Formula & Symmetry & Method & Result \\
\hline
NiCu5 & C2/m & EAM (force field) & unit cell volume 140.2 Å³; number of formula units Z 2; volume per atom 11.68 Å³ \\
beta-Ga2Se3 & Cc, monoclinic & DFT-r2SCAN & volume of the unit cell 505.0 Å³; number of formula units Z 4 \\
YLaIrZn & F-43m, cubic & r2SCAN-L & cell volume (Z = 4) 365.2 Å³ \\
Pd8ZnSi2 & C2/m, monoclinic & DFT-r2SCAN & cell volume V (Z = 2) 320.8 Å³ \\
HfTiV2O8 & C222, orthorhombic & MACE-MPA-0 (machine-learned potential) & volume of the unit cell 294.1 Å³; number of formula units Z 2; volume per atom 12.26 Å³ \\
Ge7Si2C3 & Cm, monoclinic & DFT-PBEsol & cell volume 392.5 Å³; number of formula units Z 2; volume per atom 16.36 Å³ \\
hcp Cd & - & DFT (LDA) & unit cell volume 39.50 Å³; number of atoms in the cell 2 \\
PtGe4S2Se3 & R3m, rhombohedral & DFT-r2SCAN & cell volume (hexagonal axes, Z = 3) 596.1 Å³; volume per atom 19.87 Å³ \\
PtCuGe2 & Pnnm, orthorhombic & r2SCAN+rVV10 & cell volume (8 atoms) 127.9 Å³ \\
SrPbPBr & Pmm2, orthorhombic & DFT-PBEsol & cell volume 160.0 Å³; number of formula units Z 1 \\
monoclinic Ba2BiTaO6 & - & PET-MAD-S 1.6 (machine-learned potential) & volume of the conventional unit cell (20 atoms) 314.9 Å³ \\
TaVN2 & P-6 & DFT (LDA) & unit-cell volume 121.3 Å³; number of atoms in the cell 12 \\
SrHF & F-43m, cubic & optB86b-vdW & unit cell volume (Z = 4) 196.0 Å³ \\
Ti15WS32 & R-3m & r2SCANh & volume of the unit cell (hexagonal axes, Z = 3) 2831 Å³ \\
BaMoF6 & Fm-3m, cubic & r2SCAN+U & volume of the unit cell 757.8 Å³; number of formula units Z 4 \\
Ga2AlInAs3Sb & Cm, monoclinic & HISS & cell volume V 403.1 Å³; number of formula units Z 2 \\